DFT results

BaLaGaS4 [P21/m] | r2SCAN+rVV10 | mean atoms-in-molecules (AIM) basin volume for Ba: 26.8 Å³ | mean atoms-in-molecules (AIM) basin volume for La: 21.0 Å³ | mean atoms-in-molecules (AIM) basin volume for Ga: 11.5 Å³ | mean atoms-in-molecules (AIM) basin volume for S: 30.0 Å³
RhRu3Hf4 [I4/mmm] | r2SCAN | mean atoms-in-molecules (AIM) basin volume for Hf: 12.9 Å³ | mean atoms-in-molecules (AIM) basin volume for Ru: 21.0 Å³ | mean atoms-in-molecules (AIM) basin volume for Rh: 20.6 Å³